{"compound": "Dion–Jacobson RbNdTa2O7", "space_group": "P4/mmm", "system": "holes", "method": "HSE06 hybrid DFT", "Seebeck coefficient at 900 K and a carrier concentration of 1e+18 cm⁻³ [μV/K]": 813, "Seebeck coefficient at 900 K and a carrier concentration of 1e+19 cm⁻³ [μV/K]": 615, "Seebeck coefficient at 900 K and a carrier concentration of 1e+20 cm⁻³ [μV/K]": 417, "Seebeck coefficient at 900 K and a carrier concentration of 1e+21 cm⁻³ [μV/K]": 226}
{"compound": "suredaite (PbSnS3)", "system": "holes", "method": "HSE06 + SOC", "Seebeck coefficient at 900 K and a carrier concentration of 1e+18 cm⁻³ [μV/K]": 638, "Seebeck coefficient at 900 K and a carrier concentration of 1e+19 cm⁻³ [μV/K]": 440, "Seebeck coefficient at 900 K and a carrier concentration of 1e+20 cm⁻³ [μV/K]": 243, "Seebeck coefficient at 900 K and a carrier concentration of 1e+21 cm⁻³ [μV/K]": 66}
{"compound": "SnSe5", "space_group": "C2/m", "system": "conduction electrons", "method": "r2SCAN + SOC", "remark": "The undoped crystal's own electrons and holes change the coefficient by 10 μV/K or more up to 10¹⁸ per cm³ at 600 K and up to 10¹⁹ at 900 K, and the second set's often at heavier doping and lower temperature too. Those values hang on the gap, and on giving electrons and holes the same relaxation time. r2SCAN usually makes a gap too narrow. HSE06 gives these bands a gap of 0.76 eV", "Seebeck coefficient at 900 K and a carrier concentration of 1e+18 cm⁻³ [μV/K]": -182, "Seebeck coefficient at 900 K and a carrier concentration of 1e+19 cm⁻³ [μV/K]": -302, "Seebeck coefficient at 900 K and a carrier concentration of 1e+20 cm⁻³ [μV/K]": -216, "Seebeck coefficient at 900 K and a carrier concentration of 1e+21 cm⁻³ [μV/K]": -82}
{"compound": "Zn4Se3S", "space_group": "P-43m", "system": "conduction electrons", "method": "HSE06 + SOC", "Seebeck coefficient at 900 K and a carrier concentration of 1e+18 cm⁻³ [μV/K]": -399, "Seebeck coefficient at 900 K and a carrier concentration of 1e+19 cm⁻³ [μV/K]": -210, "Seebeck coefficient at 900 K and a carrier concentration of 1e+20 cm⁻³ [μV/K]": -73}
{"compound": "scheelite-type LaAsO4", "system": "conduction electrons", "method": "HSE06 + SOC", "Seebeck coefficient at 900 K and a carrier concentration of 1e+18 cm⁻³ [μV/K]": -768, "Seebeck coefficient at 900 K and a carrier concentration of 1e+19 cm⁻³ [μV/K]": -570, "Seebeck coefficient at 900 K and a carrier concentration of 1e+20 cm⁻³ [μV/K]": -374, "Seebeck coefficient at 900 K and a carrier concentration of 1e+21 cm⁻³ [μV/K]": -186}
{"compound": "MgCd2O3", "space_group": "Cmc21", "system": "holes", "method": "r2SCAN + SOC", "remark": "The undoped crystal's own electrons and holes change the coefficient by 10 μV/K or more up to 10¹⁸ per cm³ at 900 K, and the second set's often at heavier doping and lower temperature too. Those values hang on the gap, and on giving electrons and holes the same relaxation time. r2SCAN usually makes a gap too narrow. HSE06 gives these bands a gap of 2.27 eV", "Seebeck coefficient at 900 K and a carrier concentration of 1e+18 cm⁻³ [μV/K]": 798, "Seebeck coefficient at 900 K and a carrier concentration of 1e+19 cm⁻³ [μV/K]": 661, "Seebeck coefficient at 900 K and a carrier concentration of 1e+20 cm⁻³ [μV/K]": 464, "Seebeck coefficient at 900 K and a carrier concentration of 1e+21 cm⁻³ [μV/K]": 271}
{"compound": "CsBrF6", "space_group": "R-3", "system": "conduction electrons", "method": "HSE06 + SOC", "remark": "The electrons are so heavy that they may hop rather than move in bands, which the calculation assumes", "Seebeck coefficient at 900 K and a carrier concentration of 1e+18 cm⁻³ [μV/K]": -816, "Seebeck coefficient at 900 K and a carrier concentration of 1e+19 cm⁻³ [μV/K]": -618, "Seebeck coefficient at 900 K and a carrier concentration of 1e+20 cm⁻³ [μV/K]": -419, "Seebeck coefficient at 900 K and a carrier concentration of 1e+21 cm⁻³ [μV/K]": -216}
{"compound": "LuAlO3", "space_group": "I4/mcm", "system": "electrons", "method": "HSE06 + SOC", "Seebeck coefficient at 900 K and a carrier concentration of 1e+18 cm⁻³ [μV/K]": -590, "Seebeck coefficient at 900 K and a carrier concentration of 1e+19 cm⁻³ [μV/K]": -392, "Seebeck coefficient at 900 K and a carrier concentration of 1e+20 cm⁻³ [μV/K]": -202, "Seebeck coefficient at 900 K and a carrier concentration of 1e+21 cm⁻³ [μV/K]": -63}
{"compound": "Hf2Pt2AlSb", "space_group": "I-42d", "system": "conduction electrons", "method": "HSE06 + SOC", "Seebeck coefficient at 900 K and a carrier concentration of 1e+18 cm⁻³ [μV/K]": -686, "Seebeck coefficient at 900 K and a carrier concentration of 1e+19 cm⁻³ [μV/K]": -498, "Seebeck coefficient at 900 K and a carrier concentration of 1e+20 cm⁻³ [μV/K]": -305, "Seebeck coefficient at 900 K and a carrier concentration of 1e+21 cm⁻³ [μV/K]": -136}
{"compound": "BiIn2GaS6", "space_group": "P21/m", "system": "holes", "method": "r2SCAN + SOC", "Seebeck coefficient at 900 K and a carrier concentration of 1e+18 cm⁻³ [μV/K]": 776, "Seebeck coefficient at 900 K and a carrier concentration of 1e+19 cm⁻³ [μV/K]": 578, "Seebeck coefficient at 900 K and a carrier concentration of 1e+20 cm⁻³ [μV/K]": 380, "Seebeck coefficient at 900 K and a carrier concentration of 1e+21 cm⁻³ [μV/K]": 186}
{"compound": "PtSO4", "space_group": "P42/m", "system": "holes", "method": "r2SCAN + SOC", "Seebeck coefficient at 900 K and a carrier concentration of 1e+18 cm⁻³ [μV/K]": 845, "Seebeck coefficient at 900 K and a carrier concentration of 1e+19 cm⁻³ [μV/K]": 646, "Seebeck coefficient at 900 K and a carrier concentration of 1e+20 cm⁻³ [μV/K]": 448, "Seebeck coefficient at 900 K and a carrier concentration of 1e+21 cm⁻³ [μV/K]": 250}
{"compound": "Cs2UO4", "space_group": "I4/mmm", "system": "holes", "method": "r2SCAN + SOC", "Seebeck coefficient at 900 K and a carrier concentration of 1e+18 cm⁻³ [μV/K]": 711, "Seebeck coefficient at 900 K and a carrier concentration of 1e+19 cm⁻³ [μV/K]": 513, "Seebeck coefficient at 900 K and a carrier concentration of 1e+20 cm⁻³ [μV/K]": 319, "Seebeck coefficient at 900 K and a carrier concentration of 1e+21 cm⁻³ [μV/K]": 150}
{"compound": "Ta2NiS5", "space_group": "Cmcm", "system": "conduction electrons", "method": "HSE06 + SOC", "Seebeck coefficient at 900 K and a carrier concentration of 1e+19 cm⁻³ [μV/K]": -84, "Seebeck coefficient at 900 K and a carrier concentration of 1e+20 cm⁻³ [μV/K]": -291, "Seebeck coefficient at 900 K and a carrier concentration of 1e+21 cm⁻³ [μV/K]": -120}
{"compound": "Na2ZrSe3", "space_group": "C2/m", "system": "holes", "method": "HSE06 + SOC", "Seebeck coefficient at 900 K and a carrier concentration of 1e+18 cm⁻³ [μV/K]": 661, "Seebeck coefficient at 900 K and a carrier concentration of 1e+19 cm⁻³ [μV/K]": 464, "Seebeck coefficient at 900 K and a carrier concentration of 1e+20 cm⁻³ [μV/K]": 274, "Seebeck coefficient at 900 K and a carrier concentration of 1e+21 cm⁻³ [μV/K]": 126}
{"compound": "Hf2ZrSe6", "space_group": "C2/m", "system": "holes", "method": "r2SCAN + SOC", "remark": "The undoped crystal's own electrons and holes change the coefficient by 10 μV/K or more up to 10¹⁸ per cm³ at 600 K and up to 10¹⁹ at 900 K, and the second set's often at heavier doping and lower temperature too. Those values hang on the gap, and on giving electrons and holes the same relaxation time. r2SCAN usually makes a gap too narrow. HSE06 gives these bands a gap of 0.77 eV", "Seebeck coefficient at 900 K and a carrier concentration of 1e+18 cm⁻³ [μV/K]": 2, "Seebeck coefficient at 900 K and a carrier concentration of 1e+19 cm⁻³ [μV/K]": 200, "Seebeck coefficient at 900 K and a carrier concentration of 1e+20 cm⁻³ [μV/K]": 226, "Seebeck coefficient at 900 K and a carrier concentration of 1e+21 cm⁻³ [μV/K]": 87}
{"compound": "Si2TeSe3", "space_group": "Cm", "system": "conduction electrons", "method": "r2SCAN + SOC", "Seebeck coefficient at 900 K and a carrier concentration of 1e+18 cm⁻³ [μV/K]": -594, "Seebeck coefficient at 900 K and a carrier concentration of 1e+19 cm⁻³ [μV/K]": -397, "Seebeck coefficient at 900 K and a carrier concentration of 1e+20 cm⁻³ [μV/K]": -210, "Seebeck coefficient at 900 K and a carrier concentration of 1e+21 cm⁻³ [μV/K]": -89}
{"compound": "NaBaScSi2O7", "space_group": "P21/m", "system": "electrons", "method": "r2SCAN + SOC", "Seebeck coefficient at 900 K and a carrier concentration of 1e+18 cm⁻³ [μV/K]": -639, "Seebeck coefficient at 900 K and a carrier concentration of 1e+19 cm⁻³ [μV/K]": -442, "Seebeck coefficient at 900 K and a carrier concentration of 1e+20 cm⁻³ [μV/K]": -259, "Seebeck coefficient at 900 K and a carrier concentration of 1e+21 cm⁻³ [μV/K]": -131}
{"compound": "Ag3(SO4)F", "space_group": "P-43m", "system": "holes", "method": "r2SCAN + SOC", "remark": "The undoped crystal's own electrons and holes change the coefficient by 10 μV/K or more up to 10¹⁸ per cm³ at 900 K, and the second set's often at heavier doping and lower temperature too. Those values hang on the gap, and on giving electrons and holes the same relaxation time. r2SCAN usually makes a gap too narrow. HSE06 gives these bands a gap of 2.55 eV", "Seebeck coefficient at 900 K and a carrier concentration of 1e+18 cm⁻³ [μV/K]": 719, "Seebeck coefficient at 900 K and a carrier concentration of 1e+19 cm⁻³ [μV/K]": 647, "Seebeck coefficient at 900 K and a carrier concentration of 1e+20 cm⁻³ [μV/K]": 451, "Seebeck coefficient at 900 K and a carrier concentration of 1e+21 cm⁻³ [μV/K]": 262}
{"compound": "Ag2CdSiTe3Se", "space_group": "Cm", "system": "holes", "method": "r2SCAN + SOC", "remark": "The undoped crystal's own electrons and holes change the coefficient by 10 μV/K or more up to 10¹⁸ per cm³ at 600 K and up to 10¹⁹ at 900 K, and the second set's often at heavier doping and lower temperature too. Those values hang on the gap, and on giving electrons and holes the same relaxation time. r2SCAN usually makes a gap too narrow. HSE06 gives these bands a gap of 1.01 eV", "Seebeck coefficient at 900 K and a carrier concentration of 1e+18 cm⁻³ [μV/K]": 24, "Seebeck coefficient at 900 K and a carrier concentration of 1e+19 cm⁻³ [μV/K]": 460, "Seebeck coefficient at 900 K and a carrier concentration of 1e+20 cm⁻³ [μV/K]": 296, "Seebeck coefficient at 900 K and a carrier concentration of 1e+21 cm⁻³ [μV/K]": 129}
{"compound": "orthorhombic ZnSb", "space_group": "Pbca", "system": "electrons", "method": "r2SCAN + SOC", "remark": "The undoped crystal's own electrons and holes change the coefficient by 10 μV/K or more up to 10¹⁹ per cm³ at 600 K and up to 10¹⁹ at 900 K, and the second set's often at heavier doping and lower temperature too. Those values hang on the gap, and on giving electrons and holes the same relaxation time. r2SCAN usually makes a gap too narrow. HSE06 gives these bands a gap of 0.57 eV", "Seebeck coefficient at 900 K and a carrier concentration of 1e+18 cm⁻³ [μV/K]": -100, "Seebeck coefficient at 900 K and a carrier concentration of 1e+19 cm⁻³ [μV/K]": -249, "Seebeck coefficient at 900 K and a carrier concentration of 1e+20 cm⁻³ [μV/K]": -244, "Seebeck coefficient at 900 K and a carrier concentration of 1e+21 cm⁻³ [μV/K]": -117}
{"compound": "Ag2AuAlF6", "space_group": "C2/m", "system": "conduction electrons", "method": "r2SCAN + SOC", "Seebeck coefficient at 900 K and a carrier concentration of 1e+18 cm⁻³ [μV/K]": -686, "Seebeck coefficient at 900 K and a carrier concentration of 1e+19 cm⁻³ [μV/K]": -488, "Seebeck coefficient at 900 K and a carrier concentration of 1e+20 cm⁻³ [μV/K]": -293, "Seebeck coefficient at 900 K and a carrier concentration of 1e+21 cm⁻³ [μV/K]": -120}
{"compound": "CdSe2O5", "space_group": "C2/c", "system": "conduction electrons", "method": "HSE06 + SOC", "Seebeck coefficient at 900 K and a carrier concentration of 1e+18 cm⁻³ [μV/K]": -713, "Seebeck coefficient at 900 K and a carrier concentration of 1e+19 cm⁻³ [μV/K]": -515, "Seebeck coefficient at 900 K and a carrier concentration of 1e+20 cm⁻³ [μV/K]": -318, "Seebeck coefficient at 900 K and a carrier concentration of 1e+21 cm⁻³ [μV/K]": -134}
{"compound": "La2MoO6", "space_group": "I41/acd", "system": "conduction electrons", "method": "r2SCAN + SOC", "Seebeck coefficient at 900 K and a carrier concentration of 1e+18 cm⁻³ [μV/K]": -794, "Seebeck coefficient at 900 K and a carrier concentration of 1e+19 cm⁻³ [μV/K]": -595, "Seebeck coefficient at 900 K and a carrier concentration of 1e+20 cm⁻³ [μV/K]": -398, "Seebeck coefficient at 900 K and a carrier concentration of 1e+21 cm⁻³ [μV/K]": -208}
{"compound": "MgMo2O7", "space_group": "P21/c", "system": "conduction electrons", "method": "r2SCAN + SOC", "Seebeck coefficient at 900 K and a carrier concentration of 1e+18 cm⁻³ [μV/K]": -799, "Seebeck coefficient at 900 K and a carrier concentration of 1e+19 cm⁻³ [μV/K]": -600, "Seebeck coefficient at 900 K and a carrier concentration of 1e+20 cm⁻³ [μV/K]": -402, "Seebeck coefficient at 900 K and a carrier concentration of 1e+21 cm⁻³ [μV/K]": -203}